Be2SnSiAs4 (I-4)
functional: DFT-r2SCAN
bulk modulus B0: 75 GPa

Ga3Al5 (Cmmm)
functional: PET-OMAD-S (machine-learned potential)
bulk modulus B0: 70 GPa